DFT results

At the r²SCAN level, LuRhB in I4_1md, No. 109 shows a magnetic moment per formula unit of 0.00 μB. At the r²SCAN level, Sc2Mn3Fe in R-3m, No. 166 (remark: other calculations of this phase find no net moment) shows a magnetic moment per formula unit of 4.04 μB. According to PBEsol, Fe2CrMn in Fm-3m (remark: another spin order may be lower) has a magnetic moment per formula unit of 4.77 μB. At the r2SCAN+rVV10 level, Ag3AlP2 in Pm shows a magnetic moment per formula unit of 0.00 μB. At the MGGAC level, BaMoAsO6 in P312 (remark: other calculations of this phase find no net moment) shows a magnetic moment per formula unit of 0.99 μB. At the HSE06 level, Hg2TiO4 in P4_322, No. 95 shows a magnetic moment per formula unit of 0.00 μB. At the PBE level, francisite (BiCu3O2(SeO3)2Cl) (remark: in its own antiferromagnetic order) shows a magnetic moment per formula unit of 0.00 μB. At the r²SCAN level, KRuO3 in R-3 shows a magnetic moment per formula unit of 0.00 μB.